Within GGA-PBE, body-centered cubic gold is found to have a unit-cell volume (2 atoms) of 36.48 Å³.
PdCs2Br4Cl2 (#139) was studied in r²SCAN, where its conventional cell volume equals 600.8 Å³ and its number of atoms in the cell equals 18.
Within GAM, Mn3VNb2 (#123) is found to have a unit-cell volume (Z = 1) of 81.07 Å³ and a volume per atom of 13.51 Å³.
Within r2SCAN+rVV10, Pb5Ca6 (#71) is found to have a cell volume V (Z = 2) of 689.7 Å³.
Within EAM (force field), TiCuAl5 (Cm) is found to have a volume of the unit cell of 227.0 Å³, a number of formula units Z of 2 and a volume per atom of 16.22 Å³.
Within r²SCAN, LaPbAgTeO6 (#216) is found to have a cell volume V (Z = 4) of 572.0 Å³ and a volume per atom of 14.30 Å³.
Within TM, AlAgPtCu (#216) is found to have a cell volume V (16 atoms) of 230.2 Å³.
C8H12N6NiO2S2 (#14) was studied in r2SCAN+rVV10, where its cell volume V equals 698.1 Å³, its number of formula units Z equals 2 and its volume per atom equals 11.26 Å³.
ZnRh3Mg2Y3 (#38) was studied in r²SCAN, where its unit-cell volume (Z = 2) equals 358.7 Å³ and its volume per atom equals 19.93 Å³.
Within PET-OMAD-S (machine-learned potential), Ti2PdSiGe (Pmc21) is found to have a cell volume V of 149.5 Å³, a number of formula units Z of 2 and a volume per atom of 14.95 Å³.
Within r²SCAN, GaBaSi (#187) is found to have a unit cell volume (Z = 1) of 80.19 Å³.
Cu2InLaO4 (#164) was studied in r²SCAN, where its cell volume equals 128.5 Å³ and its number of atoms in the cell equals 8.
Within r2SCAN+D3(BJ), SnInO3 (#162) is found to have a unit cell volume (Z = 2) of 169.8 Å³.
Within r²SCAN, BaScSn (P4/nmm) is found to have a cell volume of 206.8 Å³, a number of atoms in the cell of 6 and a volume per atom of 34.47 Å³.
Within r²SCAN, Zr3N4 (trizirconium tetranitride) (#63) is found to have a cell volume V of 343.3 Å³ and a number of formula units Z of 4.
PbPt5P (#123) was studied in GGA-PBEsol, where its cell volume V (7 atoms) equals 113.2 Å³ and its volume per atom equals 16.17 Å³.
CaSrAsBr (#160) was studied in PET-MAD-S 1.6+D3(BJ) (machine-learned potential), where its cell volume (hexagonal axes, 12 atoms) equals 360.1 Å³.
Within MACE-MPA-0 (machine-learned potential), TaV3Co4Ge4 (Pm) is found to have a cell volume V of 159.4 Å³, a number of formula units Z of 1 and a volume per atom of 13.28 Å³.
InFe3 (#221) was studied in HISS, where its unit cell volume equals 58.56 Å³, its number of atoms in the cell equals 4 and its volume per atom equals 14.64 Å³.
WTi6N8 (#225) was studied in r²SCAN, where its cell volume V (Z = 4) equals 598.8 Å³ and its volume per atom equals 9.980 Å³.
Within PET-MAD-S 1.6 (machine-learned potential), Cu2Cs2SSe (#38) is found to have a unit cell volume of 423.7 Å³ and a number of atoms in the cell of 12.
Within HSEsol, Al2MgSe4 (#164) is found to have a unit-cell volume of 484.3 Å³, a number of atoms in the cell of 21 and a volume per atom of 23.06 Å³.
Within r2SCAN+rVV10, CoLaSi (#129) is found to have a unit cell volume (6 atoms) of 118.3 Å³ and a volume per atom of 19.71 Å³.
Within r2SCAN+SOC, W4C3 (R-3m) is found to have a volume of the unit cell (hexagonal axes) of 237.8 Å³ and a number of formula units Z of 3.